Simulation summary

Within r²SCAN, a random alloy of AgGaS1.5Se0.5 in I-42d is found to have a mean nearest neighbour distances (Ag–S) of 2.55 Å, a mean nearest neighbour distances (Ag–Se) of 2.67 Å, a mean nearest neighbour distances (Ga–S) of 2.29 Å and a mean nearest neighbour distances (Ga–Se) of 2.40 Å.
Within r2SCAN+U, a randomly substituted solid solution of MgV₁.₅Al₀.₅O₄ in I4₁/a, tetragonal is found to have a mean nearest neighbour distances (V–O) of 2.03 Å and a mean nearest neighbour distances (Al–O) of 1.92 Å.
A randomly substituted solid solution of La₀.₅Dy₁.₅O₃ in Ia3̄, cubic was studied in r²SCAN, where its mean nearest neighbour distances (La–O) equals 2.41 Å and its mean nearest neighbour distances (Dy–O) equals 2.30 Å.
A randomly substituted solid solution of InTa₀.₅Nb₀.₅O₄ in P2/c, monoclinic was studied in r²SCAN, where its mean nearest neighbour distances (Ta–O) equals 2.00 Å and its mean nearest neighbour distances (Nb–O) equals 2.01 Å.
Within r²SCAN, a random alloy of Si0.967Nb0.033C in F-43m is found to have a mean nearest neighbour distances (Si–C) of 1.89 Å and a mean nearest neighbour distances (Nb–C) of 2.05 Å.
Within r²SCAN, a randomly substituted solid solution of V₀.₅Mn₀.₅B₂ in P6/mmm, hexagonal is found to have a mean nearest neighbour distances (V–B) of 2.30 Å and a mean nearest neighbour distances (Mn–B) of 2.30 Å.
A randomly substituted solid solution of Pt₀.₈₅₇Mo₀.₁₄₃S₂ in P3̄m1, trigonal was studied in r2SCAN+rVV10, where its mean nearest neighbour distances (Pt–S) equals 2.39 Å and its mean nearest neighbour distances (Mo–S) equals 2.46 Å.
Within r²SCAN, a randomly substituted solid solution of Lu₀.₁₂₅Sc₀.₈₇₅VO₄ in I4₁/amd, tetragonal is found to have a mean nearest neighbour distances (Lu–O) of 2.31 Å and a mean nearest neighbour distances (Sc–O) of 2.25 Å.
A random alloy of Au0.254Ag0.746 in Fm-3m was studied in r²SCAN, where its mean nearest neighbour distances (Au–Au) equals 2.92 Å, its mean nearest neighbour distances (Au–Ag) equals 2.90 Å and its mean nearest neighbour distances (Ag–Ag) equals 2.90 Å.
Within r²SCAN, a randomly substituted solid solution of Zr₀.₂₃₃Ti₀.₇₆₇N in Fm3̄m, cubic is found to have a mean nearest neighbour distances (Zr–N) of 2.21 Å and a mean nearest neighbour distances (Ti–N) of 2.15 Å.
Within r²SCAN, a randomly substituted solid solution of In₀.₉₃₃Bi₀.₀₆₇N in P6₃mc, hexagonal is found to have a mean nearest neighbour distances (In–N) of 2.17 Å and a mean nearest neighbour distances (Bi–N) of 2.33 Å.
Within r²SCAN, a randomly substituted solid solution of Ga₁.₉₁₇Rh₀.₀₈₃Se₃ in Cc, monoclinic is found to have a mean nearest neighbour distances (Ga–Se) of 2.43 Å and a mean nearest neighbour distances (Rh–Se) of 2.43 Å.
Within r²SCAN, a randomly substituted solid solution of ZnGe₀.₁₀₇Si₀.₈₉₃As₂ in I4̄2d, tetragonal is found to have a mean nearest neighbour distances (Ge–As) of 2.43 Å and a mean nearest neighbour distances (Si–As) of 2.37 Å.